Simulation summary

## Tl4PdP2S8 (space group P-1)
r²SCAN+rVV10 results
electric field gradient Vzz at P: 1.87 ×10²¹ V/m²
EFG asymmetry parameter η at the P site: 0.47

## SrZnNi₂F₈ (space group Cmmm, No. 65)
r²SCAN+U results
electric field gradient Vzz at Sr: 6.26 ×10²¹ V/m²
EFG asymmetry parameter η at the Sr site: 0.43
Sr quadrupolar coupling constant CQ (absolute value): 46.2 MHz
frequency of the uppermost Sr NQR line: 7.58 MHz
electric field gradient Vzz at Zn: 3.49 ×10²¹ V/m²
EFG asymmetry parameter η at the Zn site: 0.66

## YRh₆In₅ (space group Cmmm, No. 65)
DFT (r2SCAN) results
electric field gradient Vzz at Y: 0.43 ×10²¹ V/m²
EFG asymmetry parameter η at the Y site: 0.78

## TaNb₂Mo (space group I4/mmm, No. 139)
DFT (r2SCAN) results
electric field gradient Vzz at Mo: -0.88 ×10²¹ V/m²
EFG asymmetry parameter η at the Mo site: 0.00
Mo quadrupolar coupling constant CQ (absolute value): 0.466 MHz
frequency of the uppermost Mo NQR line: 0.140 MHz

## Cd2OSe (space group I-42d)
DFT (r2SCAN) results
electric field gradient Vzz at Cd: -7.09 ×10²¹ V/m²
EFG asymmetry parameter η at the Cd site: 0.56
electric field gradient Vzz at O: 2.12 ×10²¹ V/m²
EFG asymmetry parameter η at the O site: 0.00
O quadrupolar coupling constant CQ (absolute value): 1.31 MHz
frequency of the uppermost O NQR line: 0.393 MHz

## Bi₁₄MoO₂₄ (space group P1, No. 1)
DFT (r2SCAN) results
electric field gradient Vzz at Mo: 3.04 ×10²¹ V/m²
EFG asymmetry parameter η at the Mo site: 0.48
Mo quadrupolar coupling constant CQ (absolute value): 1.62 MHz
frequency of the uppermost Mo NQR line: 0.466 MHz

## Ta₃Rh₂Pt₃ (space group Immm, No. 71)
DFT (r2SCAN) results
electric field gradient Vzz at Rh: 1.24 ×10²¹ V/m²

## Y₂Pd₂Cu (space group C2/m, No. 12)
DFT (r2SCAN) results
electric field gradient Vzz at Cu: 4.16 ×10²¹ V/m²
EFG asymmetry parameter η at the Cu site: 0.79
Cu quadrupolar coupling constant CQ (absolute value): 22.1 MHz
frequency of the uppermost Cu NQR line: 12.2 MHz

## Mg₃FePd₁₂ (space group P4/mmm, No. 123)
DFT (r2SCAN) results
electric field gradient Vzz at Fe: -0.54 ×10²¹ V/m²
EFG asymmetry parameter η at the Fe site: 0.00

## Pd₄GaBi₅ (space group C2/m, No. 12)
DFT (r2SCAN) results
electric field gradient Vzz at Ga: 10.5 ×10²¹ V/m²
EFG asymmetry parameter η at the Ga site: 0.01
Ga quadrupolar coupling constant CQ (absolute value): 43.2 MHz
frequency of the uppermost Ga NQR line: 21.6 MHz

## HfNbCu₂Si₄ (space group P4mm, No. 99)
DFT (r2SCAN) results
electric field gradient Vzz at Hf: 1.90 ×10²¹ V/m²
EFG asymmetry parameter η at the Hf site: 0.00
Hf quadrupolar coupling constant CQ (absolute value): 155 MHz
frequency of the uppermost Hf NQR line: 33.2 MHz
electric field gradient Vzz at Nb: -2.86 ×10²¹ V/m²
EFG asymmetry parameter η at the Nb site: 0.00

## Ba2RhAu3In4 (space group P-4m2)
DFT (r2SCAN) results
electric field gradient Vzz at Ba: 0.82 ×10²¹ V/m²
Ba quadrupolar coupling constant CQ (absolute value): 4.67 MHz
frequency of the uppermost Ba NQR line: 2.34 MHz
electric field gradient Vzz at Rh: 2.42 ×10²¹ V/m²
EFG asymmetry parameter η at the Rh site: 0.00

## Tl2ZrF6 (space group P42/mnm)
DFT (r2SCAN) results
electric field gradient Vzz at Tl: 5.63 ×10²¹ V/m²
EFG asymmetry parameter η at the Tl site: 0.93
electric field gradient Vzz at Zr: -2.97 ×10²¹ V/m²
EFG asymmetry parameter η at the Zr site: 0.54
Zr quadrupolar coupling constant CQ (absolute value): 12.6 MHz
frequency of the uppermost Zr NQR line: 3.60 MHz

## La4N2Te2S (space group C2/m)
r²SCAN+rVV10 results
electric field gradient Vzz at N: -1.49 ×10²¹ V/m²
EFG asymmetry parameter η at the N site: 0.63
N quadrupolar coupling constant CQ (absolute value): 0.735 MHz
frequency of the uppermost N NQR line: 0.667 MHz
electric field gradient Vzz at Te: -2.06 ×10²¹ V/m²
EFG asymmetry parameter η at the Te site: 0.04

## Ca₅P₃H (space group P6₃/mcm, No. 193)
DFT (r2SCAN) results
electric field gradient Vzz at P: 1.67 ×10²¹ V/m²
EFG asymmetry parameter η at the P site: 0.94
electric field gradient Vzz at H: 0.06 ×10²¹ V/m²
EFG asymmetry parameter η at the H site: 0.00
H quadrupolar coupling constant CQ (absolute value): 0.0041 MHz
frequency of the uppermost H NQR line: 0.0031 MHz

## MgZn₂N₂ (space group P3̄m1, No. 164)
DFT (r2SCAN) results
electric field gradient Vzz at Mg: 0.175 ×10²¹ V/m²
EFG asymmetry parameter η at the Mg site: 0.00
Mg quadrupolar coupling constant CQ (absolute value): 0.840 MHz
frequency of the uppermost Mg NQR line: 0.252 MHz
electric field gradient Vzz at Zn: 7.71 ×10²¹ V/m²
EFG asymmetry parameter η at the Zn site: 0.00

## C₆H₁₁ClNO₂Rh (space group P1̄, No. 2)
r²SCAN+rVV10 results
electric field gradient Vzz at N: -4.61 ×10²¹ V/m²
EFG asymmetry parameter η at the N site: 0.41
N quadrupolar coupling constant CQ (absolute value): 2.28 MHz
frequency of the uppermost N NQR line: 1.95 MHz
electric field gradient Vzz at Rh: -3.40 ×10²¹ V/m²
EFG asymmetry parameter η at the Rh site: 0.26

## Rb₂PbCoO₄ (space group I4̄, No. 82)
r²SCAN+U results
electric field gradient Vzz at Pb: 10.1 ×10²¹ V/m²
EFG asymmetry parameter η at the Pb site: 0.00
electric field gradient Vzz at Co: 6.10 ×10²¹ V/m²
EFG asymmetry parameter η at the Co site: 0.00
Co quadrupolar coupling constant CQ (absolute value): 62.0 MHz
frequency of the uppermost Co NQR line: 13.3 MHz

## Y₂Rh₃CuGe₄ (space group P4̄m2, No. 115)
DFT (r2SCAN) results
electric field gradient Vzz at Y: 3.34 ×10²¹ V/m²
EFG asymmetry parameter η at the Y site: 0.41
electric field gradient Vzz at Cu: 2.11 ×10²¹ V/m²
EFG asymmetry parameter η at the Cu site: 0.00
Cu quadrupolar coupling constant CQ (absolute value): 11.2 MHz
frequency of the uppermost Cu NQR line: 5.61 MHz

## YFeGe₂ (space group Pnma, No. 62)
DFT (r2SCAN) results
electric field gradient Vzz at Y: -2.22 ×10²¹ V/m²
EFG asymmetry parameter η at the Y site: 0.89
electric field gradient Vzz at Fe: -1.42 ×10²¹ V/m²
EFG asymmetry parameter η at the Fe site: 0.47

## LiSr₂TcO₆ (space group P2₁/c, No. 14)
DFT (r2SCAN) results
electric field gradient Vzz at Li: 0.02 ×10²¹ V/m²
EFG asymmetry parameter η at the Li site: 0.11
Li quadrupolar coupling constant CQ (absolute value): 0.020 MHz
frequency of the uppermost Li NQR line: 0.010 MHz
electric field gradient Vzz at Sr: -2.69 ×10²¹ V/m²
EFG asymmetry parameter η at the Sr site: 0.59

## La₂YIn (space group I4/mmm, No. 139)
DFT (r2SCAN) results
electric field gradient Vzz at La: -10.9 ×10²¹ V/m²
EFG asymmetry parameter η at the La site: 0.00
La quadrupolar coupling constant CQ (absolute value): 54.0 MHz
frequency of the uppermost La NQR line: 11.6 MHz
electric field gradient Vzz at Y: 3.74 ×10²¹ V/m²
EFG asymmetry parameter η at the Y site: 0.00

## Ba6Sr3Pd (space group R-3m)
DFT (r2SCAN) results
electric field gradient Vzz at Sr: 0.56 ×10²¹ V/m²
EFG asymmetry parameter η at the Sr site: 0.40
Sr quadrupolar coupling constant CQ (absolute value): 4.11 MHz
frequency of the uppermost Sr NQR line: 0.676 MHz

## Pd₈Zn₂Si (space group Immm, No. 71)
DFT (r2SCAN) results
electric field gradient Vzz at Zn: -1.03 ×10²¹ V/m²
EFG asymmetry parameter η at the Zn site: 0.13
Zn quadrupolar coupling constant CQ (absolute value): 3.03 MHz
frequency of the uppermost Zn NQR line: 0.906 MHz
electric field gradient Vzz at Si: 3.97 ×10²¹ V/m²
EFG asymmetry parameter η at the Si site: 0.24

## Sr₃Cu₂Sc₂O₅S₂ (space group I4/mmm, No. 139)
DFT (r2SCAN) results
electric field gradient Vzz at Cu: 1.15 ×10²¹ V/m²
EFG asymmetry parameter η at the Cu site: 0.00
Cu quadrupolar coupling constant CQ (absolute value): 6.11 MHz
frequency of the uppermost Cu NQR line: 3.05 MHz
electric field gradient Vzz at Sc: 6.97 ×10²¹ V/m²
EFG asymmetry parameter η at the Sc site: 0.00

## MgHg₂Br₆ (space group C2/m, No. 12)
r²SCAN+rVV10 results
electric field gradient Vzz at Mg: -1.87 ×10²¹ V/m²
EFG asymmetry parameter η at the Mg site: 0.07
Mg quadrupolar coupling constant CQ (absolute value): 9.00 MHz
frequency of the uppermost Mg NQR line: 2.70 MHz

## Ba4Cr2WMoO12 (space group R-3m)
r²SCAN+U results
electric field gradient Vzz at Cr: 0.101 ×10²¹ V/m²
EFG asymmetry parameter η at the Cr site: 0.00
Cr quadrupolar coupling constant CQ (absolute value): 0.366 MHz
frequency of the uppermost Cr NQR line: 0.183 MHz
electric field gradient Vzz at W: 1.40 ×10²¹ V/m²
EFG asymmetry parameter η at the W site: 0.00

## Sr₂CuUS₅ (space group Cmc2₁, No. 36)
DFT (r2SCAN) results
electric field gradient Vzz at Cu: -4.79 ×10²¹ V/m²
EFG asymmetry parameter η at the Cu site: 0.93
Cu quadrupolar coupling constant CQ (absolute value): 25.5 MHz
frequency of the uppermost Cu NQR line: 14.5 MHz

## Bi₃AsTe₃ (space group P2₁/m, No. 11)
r²SCAN+rVV10 results
electric field gradient Vzz at As: 3.55 ×10²¹ V/m²
EFG asymmetry parameter η at the As site: 0.79
As quadrupolar coupling constant CQ (absolute value): 26.7 MHz
frequency of the uppermost As NQR line: 14.7 MHz

## SrLaPt₂ (space group P2₁/m, No. 11)
DFT (r2SCAN) results
electric field gradient Vzz at Sr: -2.51 ×10²¹ V/m²
EFG asymmetry parameter η at the Sr site: 0.46
Sr quadrupolar coupling constant CQ (absolute value): 18.5 MHz
frequency of the uppermost Sr NQR line: 3.03 MHz
electric field gradient Vzz at La: 1.17 ×10²¹ V/m²

## Cu₆AlGe (space group Pmm2, No. 25)
DFT (r2SCAN) results
electric field gradient Vzz at Al: 0.31 ×10²¹ V/m²
EFG asymmetry parameter η at the Al site: 0.06
Al quadrupolar coupling constant CQ (absolute value): 1.10 MHz
frequency of the uppermost Al NQR line: 0.330 MHz
electric field gradient Vzz at Ge: -2.31 ×10²¹ V/m²
EFG asymmetry parameter η at the Ge site: 0.04

## BaFe₈As₄ (space group I4/m, No. 87)
DFT (r2SCAN) results
electric field gradient Vzz at Ba: 7.21 ×10²¹ V/m²
EFG asymmetry parameter η at the Ba site: 0.47
Ba quadrupolar coupling constant CQ (absolute value): 41.1 MHz
frequency of the uppermost Ba NQR line: 21.3 MHz
electric field gradient Vzz at As: 4.85 ×10²¹ V/m²
EFG asymmetry parameter η at the As site: 0.84